Calculated properties

According to PET-OMat-S (machine-learned potential), VRuAgAu (space group Pmmm) has a unit cell volume (Z = 1) of 62.35 Å³.

At the r²SCAN+rVV10 level, PuCa2Te3 (space group Immm) shows a cell volume (Z = 2) of 384.8 Å³ and a volume per atom of 32.07 Å³.